Simulation summary

Fe3Ge (I4/mmm)
functional: r²SCAN
conventional cell volume (8 atoms): 97.52 Å³